Crystal; Space group; Functional; Result
HfZr3O8; P-4m2; r2SCAN meta-GGA; "unit cell volume 134.6 Å³; number of formula units Z 1"
SnWS4; Imma; r2SCAN meta-GGA; "volume of the unit cell 549.9 Å³; number of atoms in the cell 24; volume per atom 22.91 Å³"
Cs2InAlH6; Fm-3m; SevenNet-l3i5 (machine-learned potential); "unit-cell volume 699.4 Å³; number of formula units Z 4"
rutile ZnF2; P42/mnm; PET-OMATPES (a learned potential that was trained on r2SCAN), at its own relaxed structure and not DFT's; "unit-cell volume 69.36 Å³; number of atoms in the cell 6; volume per atom 11.56 Å³"
CaCuPt2O6; Cmmm; r2SCAN+U; "volume of the unit cell 231.4 Å³; number of formula units Z 2"
SrLa2AlC; P4/mmm; r2SCAN+D4; cell volume V (Z = 1) 143.6 Å³
TaMoSTe3; P3m1; optB88-vdW; "unit cell volume 153.6 Å³; number of formula units Z 1"
ThNiSb; F-43m; r2SCAN meta-GGA; "volume of the unit cell 279.7 Å³; number of atoms in the cell 12; volume per atom 23.31 Å³"
Pb2Sn2CdTe5; P3m1; SevenNet-l3i5 (machine-learned potential); "conventional cell volume (Z = 1) 351.0 Å³; volume per atom 35.10 Å³"
CaB2O4(II); -; r2SCAN meta-GGA; "unit-cell volume 578.5 Å³; number of atoms in the cell 56"
MoAs2; C2/m; r2SCAN meta-GGA; "unit cell volume 203.9 Å³; number of atoms in the cell 12"
L12 TiIr3; Pm-3m; DFT (PBEsol); "volume of the conventional unit cell 56.32 Å³; number of formula units Z 1"
ReMoS3Se; P3m1; PBE+D3(BJ); "cell volume 104.9 Å³; number of formula units Z 1"
Ba3LaH8; Pm-3m; r2SCAN meta-GGA; "unit-cell volume 229.7 Å³; number of atoms in the cell 12; volume per atom 19.14 Å³"
Cs2TcCl5F; I4mm; r2SCAN+rVV10; unit cell volume (Z = 2) 509.6 Å³
Na2InIrS4; P2/m; r2SCAN meta-GGA; "unit cell volume 155.0 Å³; number of formula units Z 1; volume per atom 19.38 Å³"
Ta6Ni7; R-3m; r2SCAN+rVV10; "cell volume V (hexagonal axes) 526.9 Å³; number of atoms in the cell 39"
NbCo3C4; Pm-3m; HSE06 hybrid DFT; "unit-cell volume 70.66 Å³; number of atoms in the cell 8"
β-Sn; -; GFN1-xTB (tight binding); unit cell volume (4 atoms) 88.95 Å³
ZrAuLi; I4mm; MS-B86bl; cell volume (Z = 2) 106.3 Å³
MgAu4Sn; F-43m; DFT-LDA; unit-cell volume (Z = 4) 455.9 Å³
Nb2AlN; P63/mmc; r2SCAN+rVV10; volume of the unit cell (8 atoms) 110.9 Å³
TaNbP2; Imm2; DFT (PBEsol); "unit-cell volume 372.2 Å³; number of formula units Z 6"
double perovskite Ba2YSbO6; -; DFT (PBEsol); unit-cell volume (Z = 4) 592.5 Å³
EuFCl; P4/nmm; PET-OMat-S (machine-learned potential); "cell volume (Z = 2) 119.6 Å³; volume per atom 19.93 Å³"
Al5P3As2; C2; r2SCAN meta-GGA; "unit cell volume 427.9 Å³; number of formula units Z 2"
CsTaF6; P63mc; DFT (PBE); "volume of the conventional unit cell 612.8 Å³; number of atoms in the cell 16"
CoPt2Fe; P4/mmm; EAM (force field); "unit cell volume 51.43 Å³; number of atoms in the cell 4; volume per atom 12.86 Å³"
MnBr2; P-3m1; r2SCAN+U+rVV10; unit cell volume (3 atoms) 80.61 Å³
Li3NbS3Te; R3m; DFT (PBEsol); volume of the conventional unit cell (hexagonal axes, Z = 3) 685.9 Å³
CaIn4Zn2; I4/mmm; r2SCAN+SOC; "unit cell volume 328.9 Å³; number of formula units Z 2"
Cu3CdO4; Pm-3n; r2SCAN+U; "volume of the conventional unit cell (16 atoms) 171.0 Å³; volume per atom 10.69 Å³"